Fr$_3$Ag$_2$F$_6$ (I4/mmm, no. 139) / r2SCAN / largest spin moment within a sphere 0.14 μB
Ruddlesden-Popper Sr$_3$Mn$_2$O$_7$ / r2SCAN+U / largest spin moment within a sphere 2.54 μB
LaFe$_4$Si (Cmmm, no. 65) / r2SCAN / largest spin moment within a sphere 2.64 μB / best other order less best altermagnet -234 meV per magnetic atom
Hf$_4$CoPdP$_2$ (Pm, no. 6) / r2SCAN / largest spin moment within a sphere 0.64 μB